r²SCAN run on NdNi6Ge4 (#187), Si at an interstitial site (Si(i)) (remark: with the framework broken) finished: E_b of one added Si atom = -1.86 eV